Computed values

## SnIn2Se2Te2 (space group R3m)
rVV10 results
density of states within about 0.2 eV of the Fermi level: 0.259 states/eV per atom

## TaMoO5 (space group C2/c)
r2SCAN+U results
mean electron mass: 0.67 electron masses

## Pt2RhSe6 (space group C2/m)
r2SCAN+rVV10 results
states at the Fermi level: 0.20 per eV per atom

## CdGdPtGe2 (space group F222)
PBEsol+U results
density of states within about 0.4 eV of the Fermi level: 0.240 states/eV per atom
spin polarisation near the Fermi level: -0.84 %
largest spin moment on one atom: 6.921 μB

## K3TlPo2 (space group Ibam)
r2SCAN+rVV10 results
electrons per atom (filled shells, K 3p): 6.0
band centre from the valence band top (filled shells, K 3p): -14.64 eV
electrons per atom (filled shells, Tl 6s): 1.9
band centre from the valence band top (filled shells, Tl 6s): -5.45 eV
electrons per atom (filled shells, Tl 6p): 1.3
band centre from the valence band top (filled shells, Tl 6p): -2.56 eV

## Ba4Ag2In (space group R-3m)
r²SCAN results
mean Bader basin volume (Ba): 35.5 Å³
mean Bader basin volume (Ag): 48.4 Å³
mean Bader basin volume (In): 44.8 Å³

## BiFeOTe2 (space group P1)
HSE results
calculated band gap: 0.0 eV

## Cu5Si2 (space group Cmcm)
r²SCAN results
resistivity times mean free path along worst axis: 14.0 ×10⁻¹⁶ Ω m²

## K2LiAlP2 (space group Ibam), antisite aluminum on the lithium sublattice (Al_Li), in the growth that favours it most
r2SCAN with HSE06 band edges results
formation energy with Fermi level at valence band top (charge +2): -1.76 eV
formation energy with Fermi level at valence band top (charge +1): 0.10 eV
formation energy with Fermi level at valence band top (charge 0): 2.42 eV

## K3OsS4 (space group I4/mmm)
MACE-MPA-0 (machine-learned potential) results
remark: doubtful: it relaxed to a cell whose proportions differ from the given one's by over 8%
volume: 32 Å³ per atom

## ScMgZn4 (space group P6/mmm)
r²SCAN results
absorption of a small sphere in water (400 to 700 nm): 15 μm²/μm³
absorption of a small sphere in water (700 to 1350 nm): 7.1 μm²/μm³

## half-Heusler YbPtSb
r²SCAN results
largest spin moment within a sphere: 0.51 μB